Calculated properties

Crystal & Symmetry & System & Theory & Remark & Photon energy at α = 1 × 10⁴ cm⁻¹ [eV] \\
\hline
Sr$_{2}$PbO$_{4}$ (strontium orthoplumbate) & #64 & gap: HSE06, wavelength: 589, thickness: 500 & r2SCAN with independent particles and HSE06's gap, where absorption reaches 1 per μm & 0.51 eV above the gap & 3.21 \\
Gd4 Mo4 O11 & #55 & - & r2SCAN+U with independent particles and r2SCAN+U's gap, where absorption reaches 1 per μm & by direct transitions alone, 0.30 eV above the indirect gap & 1.78 \\
orthorhombic-II zirconium dioxide & - & - & r2SCAN with independent particles and G0W0's gap, where absorption reaches 1 per μm & 0.93 eV above the gap & 5.61 \\